Computed values

Na4Yb2GeP4 in #9
functional: r²SCAN
energy above hull: 35 meV/atom
cohesive energy: 3.12 eV/atom
states at Fermi level: 0.40 per eV per atom
unenhanced Sommerfeld coefficient: 10.3 mJ/(mol K²)
density: 4.22 g/cm³
formation energy with spin-orbit coupling: -0.776 eV/atom

RhRu2O6 in P321
functional: r²SCAN
energy above hull: 61 meV/atom
cohesive energy: 4.97 eV/atom
states at Fermi level: 0.30 per eV per atom
unenhanced Sommerfeld coefficient: 6.30 mJ/(mol K²)
density: 7.18 g/cm³

La2NiGe in #11
functional: r²SCAN
energy above hull: 73 meV/atom
cohesive energy: 4.71 eV/atom
states at Fermi level: 0.77 per eV per atom
unenhanced Sommerfeld coefficient: 7.24 mJ/(mol K²)
density: 6.62 g/cm³

BaNi2Al9 in #191
functional: r²SCAN
energy above hull: 0.0 meV/atom
cohesive energy: 4.04 eV/atom
states at Fermi level: 0.32 per eV per atom
unenhanced Sommerfeld coefficient: 9.2 mJ/(mol K²)
density: 3.86 g/cm³
measured: density = 3.8 g/cm³ (single crystal, measured density)

Rh6Zn5P in #71
functional: r²SCAN
energy above hull: 0.0 meV/atom
cohesive energy: 4.17 eV/atom
states at Fermi level: 0.29 per eV per atom
unenhanced Sommerfeld coefficient: 8.2 mJ/(mol K²)
density: 10.3 g/cm³

SrMg2Cu in #63
functional: r²SCAN
energy above hull: 25 meV/atom
cohesive energy: 2.36 eV/atom
states at Fermi level: 0.53 per eV per atom
unenhanced Sommerfeld coefficient: 4.96 mJ/(mol K²)
density: 3.29 g/cm³

Y3Mn3S8 in #166
functional: r²SCAN
energy above hull: 67 meV/atom
cohesive energy: 4.97 eV/atom
states at Fermi level: 0.19 per eV per atom
unenhanced Sommerfeld coefficient: 6.2 mJ/(mol K²)
density: 3.54 g/cm³

Cd2InBi5 in Cm
functional: r²SCAN+rVV10
energy above hull: 105 meV/atom
cohesive energy: 2.16 eV/atom
states at Fermi level: 0.40 per eV per atom
unenhanced Sommerfeld coefficient: 7.52 mJ/(mol K²)
density: 9.72 g/cm³
formation energy with spin-orbit coupling: 0.098 eV/atom

Zr3Co8Cu in R3m
functional: r²SCAN
energy above hull: 47 meV/atom
cohesive energy: 5.07 eV/atom
states at Fermi level: 0.97 per eV per atom
unenhanced Sommerfeld coefficient: 27.5 mJ/(mol K²)
density: 8.37 g/cm³

YNiSiN in #129
functional: r²SCAN
energy above hull: 21 meV/atom
cohesive energy: 5.80 eV/atom
states at Fermi level: 0.40 per eV per atom
unenhanced Sommerfeld coefficient: 3.72 mJ/(mol K²)
density: 5.82 g/cm³

MgTiPdIn in P4mm
functional: r²SCAN
energy above hull: 66 meV/atom
cohesive energy: 3.65 eV/atom
states at Fermi level: 0.58 per eV per atom
unenhanced Sommerfeld coefficient: 5.44 mJ/(mol K²)
density: 6.70 g/cm³

Li2RhNpO6 in #14
functional: r²SCAN
energy above hull: 107 meV/atom
cohesive energy: 5.13 eV/atom
states at Fermi level: 0.16 per eV per atom
unenhanced Sommerfeld coefficient: 3.7 mJ/(mol K²)
density: 6.93 g/cm³
formation energy with spin-orbit coupling: -2.158 eV/atom

UCuSb2 in P21/m
functional: r²SCAN
energy above hull: 3 meV/atom
cohesive energy: 4.08 eV/atom
states at Fermi level: 0.42 per eV per atom
unenhanced Sommerfeld coefficient: 3.92 mJ/(mol K²)
density: 9.68 g/cm³
formation energy with spin-orbit coupling: -0.450 eV/atom

Pd2Ag2Al in #139
functional: r²SCAN
energy above hull: 0.0 meV/atom
cohesive energy: 4.00 eV/atom
states at Fermi level: 0.23 per eV per atom
unenhanced Sommerfeld coefficient: 2.75 mJ/(mol K²)
density: 9.76 g/cm³

Ta4FeAl in P4/mcc
functional: r²SCAN
energy above hull: 79 meV/atom
cohesive energy: 6.79 eV/atom
states at Fermi level: 0.67 per eV per atom
unenhanced Sommerfeld coefficient: 9.54 mJ/(mol K²)
density: 13.47 g/cm³
formation energy with spin-orbit coupling: -0.118 eV/atom

La3GaSi3 in #44
functional: r²SCAN
energy above hull: 7 meV/atom
cohesive energy: 4.89 eV/atom
states at Fermi level: 0.46 per eV per atom
unenhanced Sommerfeld coefficient: 7.49 mJ/(mol K²)
density: 5.52 g/cm³

La5Zn5Ga2 in #12
functional: r²SCAN
energy above hull: 94 meV/atom
cohesive energy: 3.12 eV/atom
states at Fermi level: 0.84 per eV per atom
unenhanced Sommerfeld coefficient: 23.8 mJ/(mol K²)
density: 6.28 g/cm³

Ba2PdAu4Ge3 in #115
functional: r²SCAN
energy above hull: 91 meV/atom
cohesive energy: 3.86 eV/atom
states at Fermi level: 0.47 per eV per atom
unenhanced Sommerfeld coefficient: 11.2 mJ/(mol K²)
density: 10.16 g/cm³
formation energy with spin-orbit coupling: -0.525 eV/atom

Sr2Rh5Zn5 in #47
functional: r²SCAN
energy above hull: 4 meV/atom
cohesive energy: 3.61 eV/atom
states at Fermi level: 0.41 per eV per atom
unenhanced Sommerfeld coefficient: 11.6 mJ/(mol K²)
density: 8.09 g/cm³

ZrNiAs in #194
functional: r²SCAN
energy above hull: 1 meV/atom
cohesive energy: 5.37 eV/atom
states at Fermi level: 0.68 per eV per atom
unenhanced Sommerfeld coefficient: 4.80 mJ/(mol K²)
density: 7.79 g/cm³

Ag4ZnGa in #25
functional: r²SCAN
energy above hull: 34 meV/atom
cohesive energy: 2.63 eV/atom
states at Fermi level: 0.21 per eV per atom
unenhanced Sommerfeld coefficient: 2.94 mJ/(mol K²)
density: 9.43 g/cm³

RhAl4Ge in #141
functional: r²SCAN
energy above hull: 5 meV/atom
cohesive energy: 4.41 eV/atom
states at Fermi level: 0.27 per eV per atom
unenhanced Sommerfeld coefficient: 3.84 mJ/(mol K²)
density: 4.49 g/cm³

ScZr2TiN4 in #10
functional: r²SCAN
energy above hull: 49 meV/atom
cohesive energy: 6.88 eV/atom
states at Fermi level: 0.35 per eV per atom
unenhanced Sommerfeld coefficient: 6.48 mJ/(mol K²)
density: 6.12 g/cm³

Ta3W2Ir in #123
functional: r²SCAN
energy above hull: 82 meV/atom
cohesive energy: 8.10 eV/atom
states at Fermi level: 0.71 per eV per atom
unenhanced Sommerfeld coefficient: 10.08 mJ/(mol K²)
density: 18.38 g/cm³
formation energy with spin-orbit coupling: -0.287 eV/atom

BaMg4Al in #51
functional: r²SCAN
energy above hull: 53 meV/atom
cohesive energy: 2.15 eV/atom
states at Fermi level: 0.37 per eV per atom
unenhanced Sommerfeld coefficient: 5.16 mJ/(mol K²)
density: 2.58 g/cm³

Co4NiAl5 in #123
functional: r²SCAN
energy above hull: 4 meV/atom
cohesive energy: 4.72 eV/atom
states at Fermi level: 0.30 per eV per atom
unenhanced Sommerfeld coefficient: 7.0 mJ/(mol K²)
density: 6.22 g/cm³

CuAg3In in #2
functional: r²SCAN
energy above hull: 64 meV/atom
cohesive energy: 2.96 eV/atom
states at Fermi level: 0.26 per eV per atom
unenhanced Sommerfeld coefficient: 3.10 mJ/(mol K²)
density: 9.78 g/cm³

Sr2SnBi4 in #139
functional: r²SCAN+rVV10
energy above hull: 91 meV/atom
cohesive energy: 3.04 eV/atom
states at Fermi level: 0.45 per eV per atom
unenhanced Sommerfeld coefficient: 7.35 mJ/(mol K²)
density: 7.91 g/cm³
formation energy with spin-orbit coupling: -0.536 eV/atom

FeCo4Ir15 in P4/mmm
functional: r²SCAN
energy above hull: 44 meV/atom
cohesive energy: 6.51 eV/atom
states at Fermi level: 0.89 per eV per atom
unenhanced Sommerfeld coefficient: 42.2 mJ/(mol K²)
density: 19.4 g/cm³
formation energy with spin-orbit coupling: 0.007 eV/atom

La7Zn3N2 in #65
functional: r²SCAN
energy above hull: 75 meV/atom
cohesive energy: 4.10 eV/atom
states at Fermi level: 0.65 per eV per atom
unenhanced Sommerfeld coefficient: 18.4 mJ/(mol K²)
density: 6.38 g/cm³

HfPdSi in P-62m
functional: r²SCAN
energy above hull: 50 meV/atom
cohesive energy: 5.97 eV/atom
states at Fermi level: 0.36 per eV per atom
unenhanced Sommerfeld coefficient: 2.55 mJ/(mol K²)
density: 10.76 g/cm³
formation energy with spin-orbit coupling: -0.928 eV/atom

AgCd2GaSe2S2 in #6
functional: r²SCAN+rVV10
energy above hull: 114 meV/atom
cohesive energy: 3.11 eV/atom
states at Fermi level: 0.04 per eV per atom
unenhanced Sommerfeld coefficient: 0.80 mJ/(mol K²)
density: 5.18 g/cm³